DFT results

CdGa6GeAs8 in F-43m (temperature: 300, doping: 20) was studied in scattering in proportion to the density of states in r²SCAN with spin-orbit coupling, where its Seebeck coefficient with 10²⁰ electrons per cm³ at 300 K, with scattering in proportion to the density of states equals -67 μV/K and its Seebeck coefficient with 10²⁰ holes per cm³ at 300 K, with scattering in proportion to the density of states equals 14 μV/K.